Computed values

Task: estimate the r²SCAN+rVV10 result for ScSCNCl2 [No. 26].
Answer: magnetic moment per atom 0.00 μ_B/atom

Q: What does r²SCAN+rVV10 give for KSeCN [No. 14]?
A: The magnetic moment per atom is 0.00 μ_B/atom.

Task: estimate the rev-vdW-DF2 result for KBiTe2 (potassium bismuth telluride) [No. 166].
Answer: magnetic moment per atom 0.00 μ_B/atom

Task: estimate the HSE06 result for Sr3CuRu2O9 (strontium copper ruthenium oxide) [No. 15].
Answer: magnetic moment per atom 0.07 μ_B/atom

Task: estimate the PBE result for HfNi5 [P6/mmm].
Answer: magnetic moment per atom 0.19 μ_B/atom

Q: What does r²SCAN+rVV10 give for Rb2Sn2O5 (rubidium tin oxide) [No. 12]?
A: The magnetic moment per atom is 0.00 μ_B/atom.

Task: estimate the r2SCAN result for PmInSe2 (promethium indium selenide) [No. 166] (remark: 4f moments left out).
Answer: magnetic moment per atom 0.00 μ_B/atom

Q: What does r2SCAN give for Lu2Hf4O11 (lutetium hafnium oxide) [No. 8]?
A: The magnetic moment per atom is 0.00 μ_B/atom.

Task: estimate the r²SCAN+U+rVV10 result for Li5Cr2O7 (lithium chromium oxide) [No. 15].
Answer: magnetic moment per atom 0.00 μ_B/atom

Q: What does r2SCAN give for Na2MgC4 [P42/nnm]?
A: The magnetic moment per atom is 0.00 μ_B/atom.

Task: estimate the PBEsol result for TaVC2 (tantalum vanadium carbide) [No. 166].
Answer: magnetic moment per atom 0.00 μ_B/atom

Q: What does r2SCAN give for the Sr-Co-Ga compound SrCo2Ga2 [No. 139]?
A: The magnetic moment per atom is 0.00 μ_B/atom.